Computed values

* KTl2GaF6 in Fm-3m: HSE magnetic moment 0.00 μB per formula unit
* PI3Cl2 in Pmmn: r2SCAN+D4 magnetic moment 0.00 μB per formula unit
* orthorhombic Ag47RhS24 in Amm2, no. 38: r2SCANh magnetic moment 0.00 μB per formula unit
* trigonal CsMg2SbTe in P-3m1, no. 164: HSE06+D3 magnetic moment 0.00 μB per formula unit
* KGdPo2 in P63/mmc: PBEsol+SOC (remark: another spin order may be lower) magnetic moment 6.92 μB per formula unit
* MnRuAs4 in P2/m: MS-PBEl (remark: other calculations of this phase find no net moment) magnetic moment 2.13 μB per formula unit
* cubic Ra2LaRuO6 in Fm-3m, no. 225: r²SCAN (remark: not the ground state) magnetic moment 3.0 μB per formula unit
* monoclinic K2NaBP2 in C2/m, no. 12: HSE magnetic moment 0.00 μB per formula unit
* monoclinic Fe2Ni2Ir in C2/m, no. 12: r²SCAN magnetic moment 4.61 μB per formula unit
* monoclinic K2AgPa2Se6 in C2/c, no. 15: r2SCAN+rVV10 magnetic moment 1.00 μB per formula unit
* orthorhombic Cs2PdSb2 in Cmcm, no. 63: r²SCAN magnetic moment 0.00 μB per formula unit
* monoclinic RbUI4 in C2/m, no. 12: r2SCAN+rVV10 magnetic moment 0.00 μB per formula unit